Crystal; Space group; Method; Volume of the conventional unit cell (hexagonal axes) [Å³]; Number of atoms in the cell; Volume per atom [Å³]
Sn6InTe8; R-3; r2SCAN+rVV10; 1534; 45; 34.08